Calculated properties

FeRu3Al4 (I4/mmm); r2SCAN + spin-orbit coupling; magnetic anisotropy constant -1.31 MJ/m³; magnetic anisotropy energy -0.87 meV per magnetic atom